First-principles data

Crystal	Space group	Theory	Remark	Energy relative to the R-3 order [meV/atom]
F<sub>6</sub>MoSb	P-3, no. 147	DFT (LDA)	not the ground state; doubtful: it includes the strain energy of another functional's geometry	20.19